Within r2SCAN meta-GGA, Eu2BN2Br (space group R-3m) (T = 300 K) is found to have a median speed (heat carriers along the worst direction) of 1.2 km/s and a median lifetime (heat carriers along the worst direction) of 13 ps.
Within r2SCAN meta-GGA, La4RuAg (space group F-43m) is found to have an electrons outside the atoms per formula unit of 0.04.